DFT results

chalcopyrite AgGaSe2; AMSET without the carriers' screening of phonons (r²SCAN's bands fitted to HSE06's, with spin-orbit coupling); relative contribution of polar optical phonons to hole scattering in the pure crystal at 600 K: 93 %; AMSET p-type PF_best/PF_worst at 600 K and the optimal doping for the best axis: 1.1; peak thermoelectric power factor (PF) for holes along the most favorable axis calculated with AMSET at 600 K: 9.4 μW/(cm K²); p-type conductivity at p = 10¹⁹ cm⁻³ and 600 K (AMSET): 20 S/cm; hole mobility at p = 10¹⁹ cm⁻³ and 600 K (AMSET): 13 cm²/(V s)
Ba2OSb2Zn2 (P63/mmc); AMSET without the carriers' screening of phonons (r²SCAN's bands fitted to HSE06's, with spin-orbit coupling); relative contribution of polar optical phonons to hole scattering in the pure crystal at 600 K: 99 %; AMSET p-type PF_best/PF_worst at 600 K and the optimal doping for the best axis: 2.8; peak thermoelectric power factor (PF) for holes along the most favorable axis calculated with AMSET at 600 K: 9.1 μW/(cm K²); p-type conductivity at p = 10¹⁹ cm⁻³ and 600 K (AMSET): 82 S/cm; hole mobility at p = 10¹⁹ cm⁻³ and 600 K (AMSET): 51 cm²/(V s)